Calculated properties

rutile MnF₂ was studied in DFT-r2SCAN (remark: the highest of several in any direction; with HSE06's ε∞), where its longitudinal-optical (LO) phonon frequency at the Brillouin zone center equals 506 cm^-1.